- InAsS3 (No. 62), Dy atom occupying an In lattice site: DFT-HSE06 (remark: 4f levels left out) transition level above valence band (+2/0) 0.32 eV, transition level below conduction band (+2/0) 1.34 eV
- orthorhombic Au1 K1 S5 (Ibam), point defect N_S, on the 8j site with fractional coordinates 0.07, 0.16, 0: r2SCAN with HSE06 band edges transition level above valence band (+1/0) 0.97 eV, transition level below conduction band (+1/0) 1.65 eV, transition level above valence band (0/-1) 1.58 eV, transition level below conduction band (0/-1) 1.04 eV